Simulation summary

At the r²SCAN with HSE06 band edges level, Hf vacancy in BaHf2O5 [C2/m] (site 4i at 0.29 0 0.13, in the growth that favours it most) shows a formation energy with Fermi level at valence band top (charge +2) of 5.33 eV, a formation energy with Fermi level at valence band top (charge -1) of 4.87 eV, a formation energy with Fermi level at valence band top (charge -3) of 8.21 eV and a formation energy with Fermi level at valence band top (charge -4) of 9.78 eV.
At the r²SCAN level, thulium stannate [No. 227] shows a rms displacement along one axis at 298 K (Tm) of 0.075 Å, a rms displacement along one axis at 298 K (Sn) of 0.052 Å and a rms displacement along one axis at 298 K (O) of 0.076 Å.